According to r2SCAN+rVV10, Cu2Cs3Cl7 [Ccce, orthorhombic] has an energy above the ground-state hull of 0.0 meV atom⁻¹, a cohesive energy Ec of 3.28 eV per atom and a theoretical density of 3.79 g/cm^3.